crystal  space group  method  result
tetragonal Mn2Co2Ni2InGa  P-4m2  r2SCAN  number of 5s electrons per indium atom in filled states 1.3; indium 5s band centre (filled states only, Fermi level at zero) -6.88 eV; number of 5p electrons per indium atom in filled states 2.8; indium 5p band centre (filled states only, Fermi level at zero) -3.57 eV; number of 4s electrons per gallium atom in filled states 1.3; gallium 4s band centre (filled states only, Fermi level at zero) -7.48 eV
tetragonal CaRhZnSi2  I-4m2  r2SCAN  number of 4d electrons per rhodium atom in filled states 8.6; rhodium 4d band centre (filled states only, Fermi level at zero) -2.83 eV; number of 3d electrons per zinc atom in filled states 9.9; zinc 3d band centre (filled states only, Fermi level at zero) -7.83 eV; number of 3p electrons per silicon atom in filled states 3.4; silicon 3p band centre (filled states only, Fermi level at zero) -3.41 eV
tetragonal Ag6InAl  P4/mmm  r2SCAN  number of 4d electrons per silver atom in filled states 9.8; silver 4d band centre (filled states only, Fermi level at zero) -5.20 eV; number of 5s electrons per indium atom in filled states 1.4; indium 5s band centre (filled states only, Fermi level at zero) -6.02 eV; number of 5p electrons per indium atom in filled states 2.6; indium 5p band centre (filled states only, Fermi level at zero) -3.39 eV
Sc3TaCo4  Pmmm  r2SCAN  number of 3d electrons per scandium atom in filled states 2.0; scandium 3d band centre (filled states only, Fermi level at zero) -1.94 eV; number of 5d electrons per tantalum atom in filled states 4.1; tantalum 5d band centre (filled states only, Fermi level at zero) -2.76 eV; number of 3d electrons per cobalt atom in filled states 7.8; cobalt 3d band centre (filled states only, Fermi level at zero) -2.07 eV